Calculated properties

CdZn3O4 (Pmn21); r²SCAN shifted to the HSE06 gap; computed offset of the absorption onset above the band gap 0.01 eV; E_onset (direct absorption, α = 10/μm) 2.59 eV; α_dir(589 nm) 3.9 per μm; theoretical maximum power conversion efficiency of a 0.5 μm thick solar cell from direct absorption 22.5 %
CaMgCrO4F (C2/c); r²SCAN+U shifted to the HSE06 gap; computed offset of the absorption onset above the band gap 0.11 eV; E_onset (direct absorption, α = 10/μm) 4.71 eV; α_dir(589 nm) 0.00 per μm; theoretical maximum power conversion efficiency of a 0.5 μm thick solar cell from direct absorption 4.4 %
CsYGeS3 (P21/m); r²SCAN+rVV10 shifted to the HSE06 gap; computed offset of the absorption onset above the band gap 0.15 eV; E_onset (direct absorption, α = 10/μm) 2.67 eV; α_dir(589 nm) 3.9 per μm; theoretical maximum power conversion efficiency of a 0.5 μm thick solar cell from direct absorption 21.6 %
CuFeBr2Cl2 (P1, #1); r²SCAN+U+rVV10 shifted to the HSE06 gap; computed offset of the absorption onset above the band gap 0.05 eV; E_onset (direct absorption, α = 10/μm) 2.20 eV; α_dir(589 nm) 0.00 per μm; theoretical maximum power conversion efficiency of a 0.5 μm thick solar cell from direct absorption 18.2 %
Bi4TeS5 (C2/m); r²SCAN shifted to the HSE06 gap with spin–orbit coupling; computed offset of the absorption onset above the band gap 0.00 eV; E_onset (direct absorption, α = 10/μm) 0.98 eV; α_dir(589 nm) 57 per μm; theoretical maximum power conversion efficiency of a 0.5 μm thick solar cell from direct absorption 8.0 %
Ca3As2 (R-3c, #167); r²SCAN+rVV10 shifted to the HSE06 gap; computed offset of the absorption onset above the band gap 0.08 eV; E_onset (direct absorption, α = 10/μm) 2.49 eV; α_dir(589 nm) 1.7 per μm; theoretical maximum power conversion efficiency of a 0.5 μm thick solar cell from direct absorption 21.9 %
Cs3K2AuBi2 (R-3m, #166); r²SCAN shifted to the HSE06 gap with spin–orbit coupling; computed offset of the absorption onset above the band gap 0.56 eV; E_onset (direct absorption, α = 10/μm) 1.68 eV; α_dir(589 nm) 25 per μm; theoretical maximum power conversion efficiency of a 0.5 μm thick solar cell from direct absorption 14.1 %
Ba2SnP2 (P21/c, #14); r²SCAN+rVV10 shifted to the HSE06 gap; computed offset of the absorption onset above the band gap 0.11 eV; E_onset (direct absorption, α = 10/μm) 1.40 eV; α_dir(589 nm) 24 per μm; theoretical maximum power conversion efficiency of a 0.5 μm thick solar cell from direct absorption 23.3 %
BaLa2RuO7 (P21/c, #14); r²SCAN shifted to the HSE06 gap; computed offset of the absorption onset above the band gap 0.02 eV; E_onset (direct absorption, α = 10/μm) 1.35 eV; α_dir(589 nm) 12 per μm; theoretical maximum power conversion efficiency of a 0.5 μm thick solar cell from direct absorption 29.4 %
Rb2Li2USe4 (C2/m, #12); r²SCAN+rVV10 shifted to the HSE06 gap; computed offset of the absorption onset above the band gap 0.13 eV; E_onset (direct absorption, α = 10/μm) 3.72 eV; α_dir(589 nm) 0.00 per μm; theoretical maximum power conversion efficiency of a 0.5 μm thick solar cell from direct absorption 4.1 %
BiNiIn2S6 (P21/m, #11); r²SCAN+rVV10 shifted to the HSE06 gap; computed offset of the absorption onset above the band gap 0.05 eV; E_onset (direct absorption, α = 10/μm) 1.31 eV; α_dir(589 nm) 20 per μm; theoretical maximum power conversion efficiency of a 0.5 μm thick solar cell from direct absorption 31.6 %
Fe3Se4 (I41, #80); r²SCAN shifted to the HSE06 gap; computed offset of the absorption onset above the band gap 0.21 eV; E_onset (direct absorption, α = 10/μm) 1.44 eV; α_dir(589 nm) 33 per μm; theoretical maximum power conversion efficiency of a 0.5 μm thick solar cell from direct absorption 25.6 %
β-MnO2; r²SCAN+U shifted to the HSE06 gap; computed offset of the absorption onset above the band gap 0.55 eV; E_onset (direct absorption, α = 10/μm) 2.47 eV; α_dir(589 nm) 0.23 per μm; theoretical maximum power conversion efficiency of a 0.5 μm thick solar cell from direct absorption 13.8 %
CsBiSnI6 (P312, #149); r²SCAN shifted to the HSE06 gap with spin–orbit coupling; computed offset of the absorption onset above the band gap 0.14 eV; E_onset (direct absorption, α = 10/μm) 2.62 eV; α_dir(589 nm) 3.3 per μm; theoretical maximum power conversion efficiency of a 0.5 μm thick solar cell from direct absorption 21.6 %
Rb2KBP2 (C2/c, #15); r²SCAN+rVV10 shifted to the HSE06 gap; computed offset of the absorption onset above the band gap 0.33 eV; E_onset (direct absorption, α = 10/μm) 2.86 eV; α_dir(589 nm) 0.00 per μm; theoretical maximum power conversion efficiency of a 0.5 μm thick solar cell from direct absorption 7.9 %
LiVSeS (P-3m1, #164); r²SCAN shifted to the HSE06 gap; computed offset of the absorption onset above the band gap 0.17 eV; E_onset (direct absorption, α = 10/μm) 1.58 eV; theoretical maximum power conversion efficiency of a 0.5 μm thick solar cell from direct absorption 26.8 %